RbSc2OTe2 in No. 123 | r2SCAN meta-GGA | unit cell volume: 159.5 Å³ | number of atoms in the cell: 6
NbMo in No. 221 | DFT-LDA | unit cell volume: 31.94 Å³ | number of formula units Z: 1 | volume per atom: 15.97 Å³
Sr2Ag2Ge in No. 15 | r2SCAN meta-GGA | volume of the unit cell (Z = 4): 515.9 Å³
HgSnSe in No. 67 | HSE06 hybrid DFT | conventional cell volume (12 atoms): 335.2 Å³
Ta2NiAl3 in No. 166 | EAM (force field) (remark: doubtful: it relaxed to a cell whose proportions differ from the given one's by over 8%) | cell volume (hexagonal axes): 287.4 Å³ | number of formula units Z: 3 | volume per atom: 15.97 Å³
GeBiSbTe4 in P21/m | r2SCAN+rVV10 | unit-cell volume: 447.8 Å³ | number of formula units Z: 2
CSe2 in No. 33 | DFT-LDA | volume of the conventional unit cell (12 atoms): 306.7 Å³ | volume per atom: 25.56 Å³
YP in No. 225 | GGA-PBEsol | unit cell volume: 175.9 Å³ | number of formula units Z: 4
Li2CaLuF8 in No. 82 | r2SCAN meta-GGA | cell volume V: 282.5 Å³ | number of formula units Z: 2
LaPtAuAl5 in No. 44 | r2SCAN meta-GGA | volume of the unit cell: 302.5 Å³ | number of atoms in the cell: 16
Cu3O2(BO3) in No. 14 | r2SCAN+U | unit cell volume: 360.0 Å³ | number of atoms in the cell: 36
AgMnOTe in No. 129 | r2SCAN meta-GGA | unit cell volume: 159.1 Å³ | number of atoms in the cell: 8
LaNiN in No. 131 | r2SCAN meta-GGA | unit-cell volume: 98.64 Å³ | number of atoms in the cell: 6
La4CBiTe in Cmcm | r2SCAN+rVV10 | unit-cell volume (Z = 4): 851.8 Å³
PrLuO3 in Pnma | r2SCAN meta-GGA | volume of the conventional unit cell: 288.6 Å³ | number of atoms in the cell: 20
Mg2Y3In in No. 164 | GGA-PBEsol | unit cell volume (6 atoms): 156.0 Å³